crystal	space group	theory	result
orthorhombic Pt₂Nb	Immm, orthorhombic	r2SCAN meta-GGA	resistivity ρa at T = 300 K 7.4 micro-ohm cm; b-axis resistivity at 300 K 13 micro-ohm cm; ρc(300 K) 32 micro-ohm cm
BaIn	Cmcm	r2SCAN meta-GGA	resistivity ρa at T = 300 K 80 micro-ohm cm; b-axis resistivity at 300 K 69 micro-ohm cm; ρc(300 K) 56 micro-ohm cm
CrB-type PtTh	-	r2SCAN meta-GGA	resistivity ρa at T = 300 K 14 micro-ohm cm; b-axis resistivity at 300 K 17 micro-ohm cm; ρc(300 K) 14 micro-ohm cm
hexagonal Ga₃Pt₂RuSc₃	P-62m, hexagonal	r2SCAN meta-GGA	resistivity ρa at T = 300 K 50 micro-ohm cm; ρc(300 K) 78 micro-ohm cm
Co2Pd	I4/mmm	DFT (PBEsol)	resistivity ρa at T = 300 K 2.8 micro-ohm cm; ρc(300 K) 3.4 micro-ohm cm
hexagonal Ni₆YGe₄	P-6m2, hexagonal	r2SCAN meta-GGA	resistivity ρa at T = 300 K 44 micro-ohm cm; ρc(300 K) 28 micro-ohm cm
trigonal NbHf₂C₃	P-3m1, trigonal	PBEsol + SOC	resistivity ρa at T = 300 K 24 micro-ohm cm; ρc(300 K) 21 micro-ohm cm
La3SnTe2	Immm	PBEsol + SOC	resistivity ρa at T = 300 K 32 micro-ohm cm; b-axis resistivity at 300 K 27 micro-ohm cm; ρc(300 K) 30 micro-ohm cm
hexagonal RhHo₂Si₃	P6₃/mmc, hexagonal	r2SCAN meta-GGA	resistivity ρa at T = 300 K 33 micro-ohm cm; ρc(300 K) 36 micro-ohm cm